DFT results

Compound & Symmetry & Case & Method & Remark & Result \\
\hline
Y₃RhPt intermetallic & P2₁/c, #14 & - & DFT-r2SCAN & - & energy above hull 21 meV/atom; cohesive energy 5.63 eV/atom; states at Fermi level 0.70 per eV per atom; unenhanced Sommerfeld coefficient 8.25 mJ/(mol K²); density 7.64 g/cm³; formation energy with spin-orbit coupling -0.921 eV/atom \\
LaMg₆Ag₆ intermetallic & Immm, #71 & - & DFT-r2SCAN & - & energy above hull 48 meV/atom; cohesive energy 2.60 eV/atom; states at Fermi level 0.52 per eV per atom; unenhanced Sommerfeld coefficient 16.0 mJ/(mol K²); density 5.82 g/cm³ \\
TaVCo intermetallic & Amm2, #38 & - & DFT-r2SCAN & - & energy above hull 17 meV/atom; cohesive energy 5.96 eV/atom; states at Fermi level 0.86 per eV per atom; unenhanced Sommerfeld coefficient 6.09 mJ/(mol K²); density 11.75 g/cm³; formation energy with spin-orbit coupling -0.179 eV/atom \\
V₆FePd intermetallic & Pm3̄, #200 & - & DFT-r2SCAN & - & energy above hull 9 meV/atom; cohesive energy 4.71 eV/atom; states at Fermi level 0.69 per eV per atom; unenhanced Sommerfeld coefficient 12.96 mJ/(mol K²); density 7.41 g/cm³ \\
Ge1 Pt4 Si1 & P4/mmm, #123 & - & DFT-r2SCAN & - & energy above hull 0.0 meV/atom; cohesive energy 5.81 eV/atom; states at Fermi level 0.24 per eV per atom; unenhanced Sommerfeld coefficient 3.48 mJ/(mol K²); density 15.2 g/cm³; formation energy with spin-orbit coupling -0.560 eV/atom \\
cadmium gadolinium nickel germanide CdGdNiGe₂ & F222, #22 & - & PBEsol+DMFT & - & electronic heat capacity coefficient γ 3.190 mJ/(mol K²) \\
Mg₃CoPt₁₂ intermetallic & P4/mmm, #123 & - & DFT-r2SCAN & - & energy above hull 0.0 meV/atom; cohesive energy 5.38 eV/atom; states at Fermi level 0.79 per eV per atom; unenhanced Sommerfeld coefficient 29.8 mJ/(mol K²); density 17.14 g/cm³; formation energy with spin-orbit coupling -0.477 eV/atom \\
amorphous Hf74Y15Si11 oxynitride with 20% N & - & - & r²SCAN+rVV10 & a learned potential made the glass & vibrational entropy at 300 K 2.41 k_B per atom; zero-point energy 70.6 meV/atom \\
LiPtAl₂ intermetallic & Fm3̄m, #225 & - & DFT-r2SCAN & - & energy above hull 0.0 meV/atom; cohesive energy 4.50 eV/atom; states at Fermi level 0.23 per eV per atom; unenhanced Sommerfeld coefficient 2.20 mJ/(mol K²); density 7.69 g/cm³; formation energy with spin-orbit coupling -0.884 eV/atom \\
Ba2NiO4 & I4/mmm & - & PBEsol+DMFT & - & electronic heat capacity coefficient γ 4.634 mJ/(mol K²) \\
Ti₂CuAl intermetallic & P4/mmm, #123 & - & DFT-r2SCAN & - & energy above hull 38 meV/atom; cohesive energy 4.50 eV/atom; states at Fermi level 0.53 per eV per atom; unenhanced Sommerfeld coefficient 5.04 mJ/(mol K²); density 5.10 g/cm³ \\
NiRu₄Ir₅ intermetallic & P4/mmm, #123 & - & DFT-r2SCAN & - & energy above hull 26 meV/atom; cohesive energy 6.57 eV/atom; states at Fermi level 0.97 per eV per atom; unenhanced Sommerfeld coefficient 22.8 mJ/(mol K²); density 17.41 g/cm³; formation energy with spin-orbit coupling -0.027 eV/atom \\
CsCl-type ZrRu & - & - & PET-OMAD-S (machine-learned potential) & - & mean linear thermal expansion coefficient at 300 K 6.669 10⁻⁶/K; mean Grüneisen parameter at 300 K 1.587; heat capacity at constant pressure at 300 K 47.46 J/(mol K); entropy at 298.15 K 62.60 J/(mol K) \\
Rh₃Li₂ intermetallic & R3̄m, #166 & - & PBEsol+DMFT & - & electronic heat capacity coefficient γ 11.160 mJ/(mol K²) \\
B6 Mg4 O13 & I4̄3m, #217 & - & first-order quasi-harmonic phonons in HSE06 (with r²SCAN's k-mesh correction) & - & mean linear thermal expansion at 300 K by HSE06 3.0 10⁻⁶/K; mean linear thermal expansion from 300 to 1000 K by HSE06 5.3 10⁻⁶/K; mean Grüneisen parameter at 300 K by HSE06 0.67; thermal pressure coefficient at 300 K by HSE06 1.62 MPa/K; Reuss bulk modulus at 300 K by HSE06 177.8 GPa; heat capacity at constant pressure at 300 K by HSE06 308 J/(mol K) \\
amorphous Ni50B25W17Ta8 & - & - & DFT-r2SCAN & a learned potential made the glass & states at Fermi level 0.62 per eV per atom; bare Sommerfeld coefficient 1.8 ×10⁻⁴ k_B/K per atom \\
silver niobium boride AgNb₂B₆ & P6/mmm, #191 & fixed MgNb₂B₆ cell & PBEsol+DMFT & - & electronic heat capacity coefficient γ 7.704 mJ/(mol K²) \\
NbPd intermetallic & P4/mmm, #123 & (110) slab, film 9.8 angstroms in thickness & PBEsol+DMFT & - & electronic heat capacity coefficient γ 6.270 mJ/(mol K²) \\
silver indium aluminum selenide AgIn₄AlSe₈ & P4̄2m, #111 & - & r²SCAN+rVV10 & - & isochoric heat capacity (50 K) 141 J/(mol K); isochoric heat capacity (100 K) 242 J/(mol K); isochoric heat capacity (200 K) 312 J/(mol K); isochoric heat capacity (298 K) 332 J/(mol K); isochoric heat capacity (600 K) 344 J/(mol K); isochoric heat capacity (1000 K) 347 J/(mol K) \\
titanium vanadium tungsten nitride TiV₂WN₂ & Imm2, #44 & (010) slab, film 4.2 angstroms in thickness & PBEsol+DMFT & - & electronic heat capacity coefficient γ 10.374 mJ/(mol K²) \\
calcium tin germanide Ca₆Sn₂Ge & P6̄2m, #189 & - & DFT-r2SCAN & - & isochoric heat capacity (50 K) 89.1 J/(mol K); isochoric heat capacity (100 K) 167.4 J/(mol K); isochoric heat capacity (200 K) 207.0 J/(mol K); isochoric heat capacity (298 K) 216.0 J/(mol K); isochoric heat capacity (600 K) 222.3 J/(mol K); isochoric heat capacity (1000 K) 224.1 J/(mol K) \\
BaIn₃Al intermetallic & I4mm, #107 & - & DFT-r2SCAN & - & energy above hull 1 meV/atom; cohesive energy 3.02 eV/atom; states at Fermi level 0.20 per eV per atom; unenhanced Sommerfeld coefficient 2.30 mJ/(mol K²); density 5.96 g/cm³ \\
Y₂MgAg₃ intermetallic & P3̄m1, #164 & - & DFT-r2SCAN & - & energy above hull 13 meV/atom; cohesive energy 3.38 eV/atom; states at Fermi level 0.62 per eV per atom; unenhanced Sommerfeld coefficient 8.70 mJ/(mol K²); density 6.58 g/cm³ \\
rhodium palladium germanide Rh₃PdGe₄ & Pm, #6 & - & DFT-r2SCAN & - & energy above hull 0.0 meV/atom; cohesive energy 5.04 eV/atom; states at Fermi level 0.27 per eV per atom; unenhanced Sommerfeld coefficient 5.04 mJ/(mol K²); density 9.53 g/cm³ \\